First-principles data

| crystal | space group | functional | remark | result |
|---|---|---|---|---|
| AuCu3 | P-6m2 | WC | - | conventional cell volume 53.07 Å³; number of atoms in the cell 4 |
| NdRb₂ScSe₄ | R3̄m, rhombohedral | r2SCAN+rVV10 | - | cell volume (hexagonal axes) 715.4 Å³; number of atoms in the cell 24 |
| B₂CTi₂ | R3̄m, rhombohedral | DFT (r2SCAN) | - | unit cell volume (hexagonal axes, Z = 6) 275.4 Å³; volume per atom 9.180 Å³ |
| GeSi₁₁ | C2, monoclinic | Tersoff (force field) | - | unit cell volume 461.0 Å³; number of formula units Z 2 |
| Co₄MnPt₄ | I4/mmm, tetragonal | SevenNet-0 (machine-learned potential) | - | unit cell volume 241.2 Å³; number of formula units Z 2; volume per atom 13.40 Å³ |
| B2 PdTi | Pm3̄m, cubic | DFT (r2SCAN) | - | unit cell volume (Z = 1) 31.55 Å³; volume per atom 15.77 Å³ |
| copper | Fm3̄m, cubic | DFT (LDA) | - | volume of the conventional unit cell (4 atoms) 43.45 Å³ |
| Si2GeO6 | C222 | DFT-PBE | - | conventional cell volume 268.1 Å³; number of atoms in the cell 18; volume per atom 14.89 Å³ |
| Y5AsSb4 | I4/mmm | MACE-MPA-0 (machine-learned potential) | - | conventional cell volume 581.0 Å³; number of formula units Z 2; volume per atom 29.05 Å³ |
| AlGeSiTi₂ | Imm2, orthorhombic | DFT-PBEsol | - | unit cell volume (10 atoms) 152.4 Å³ |
| Al₂Th₃ | P4/mbm, tetragonal | DFT (r2SCAN) | - | cell volume 275.6 Å³; number of atoms in the cell 10 |
| Pt₂SiTi₃ | P4/mmm, tetragonal | PET-OMat-S (machine-learned potential) | - | cell volume (Z = 1) 90.93 Å³ |
| Cr₂MnNi₂Pt₃ | Cmmm, orthorhombic | DFT-PBEsol | not the ground state | cell volume (Z = 2) 207.8 Å³; volume per atom 12.99 Å³ |
| AlNb₄ | C2/m, monoclinic | r2SCAN+SOC | - | volume of the conventional unit cell (10 atoms) 176.4 Å³ |
| CH8AsN3O4 | P21/c | r2SCAN+rVV10 | - | unit cell volume 613.4 Å³; number of atoms in the cell 68 |
| CaGa₄Ti₂ | I4/mmm, tetragonal | PET-OMat-S (machine-learned potential) | - | unit cell volume 251.8 Å³; number of atoms in the cell 14; volume per atom 17.98 Å³ |
| La2Ti2O7 | P21 | revPBE | - | cell volume 590.9 Å³; number of atoms in the cell 44; volume per atom 13.43 Å³ |
| AlCFe₃ | R3̄m, rhombohedral | DFT (r2SCAN) | - | volume of the conventional unit cell (hexagonal axes, Z = 3) 166.5 Å³ |
| Ge₃MgSr | Cmcm, orthorhombic | PET-MAD-S 1.6 (machine-learned potential) | - | conventional cell volume 465.8 Å³; number of atoms in the cell 20 |
| GeTeZn | P3m1, trigonal | vdW-DF3-opt2 | - | cell volume (Z = 1) 67.87 Å³; volume per atom 22.62 Å³ |
| Co₂Ga₂La | P4/nmm, tetragonal | r2SCAN+rVV10 | - | volume of the unit cell (10 atoms) 168.1 Å³ |
| As₁₂Mg₂₀Si | Im3̄, cubic | hybrid DFT (HSE06) | - | unit-cell volume 1398 Å³; number of atoms in the cell 66 |
| rocksalt zirconium nitride | Fm3̄m, cubic | DFT-PBE | - | unit cell volume 98.11 Å³; number of atoms in the cell 8 |
| Al₂C₃GaMn₃Sc₆ | C2/m, monoclinic | PET-OMat-S (machine-learned potential) | - | cell volume 459.9 Å³; number of formula units Z 2 |
| HgPd₃ | I4/mmm, tetragonal | DFT (LDA) | - | conventional cell volume (8 atoms) 122.9 Å³ |
| MgNaSb | P4/nmm, tetragonal | PET-OMat-S (machine-learned potential) | - | conventional cell volume 167.7 Å³; number of atoms in the cell 6 |
| Mg₂Sc₂Zn | I4/mmm, tetragonal | PET-MAD-S 1.6 (machine-learned potential) | doubtful: it relaxed to a cell whose proportions differ from the given one's by over 8% | cell volume V 213.3 Å³; number of atoms in the cell 10 |
| aluminum bromide | R3̄, rhombohedral | rev-vdW-DF2 | - | unit-cell volume (hexagonal axes) 647.5 Å³; number of formula units Z 6 |
| CSi₇ | P4̄m2, tetragonal | PET-OMat-S (machine-learned potential) | - | cell volume (Z = 1) 140.5 Å³ |
| C₆H₁₁NO | C2/c, monoclinic | r2SCAN+rVV10 | - | unit cell volume (152 atoms) 1219 Å³ |
| V3Cr5 | P4/mmm | DFT (r2SCAN) | - | cell volume V (Z = 1) 95.46 Å³; volume per atom 11.93 Å³ |
| Pd₂Se₃ | Cmcm, orthorhombic | PET-OMAD-S+D3(BJ) (machine-learned potential) | - | volume of the unit cell 408.8 Å³; number of atoms in the cell 20 |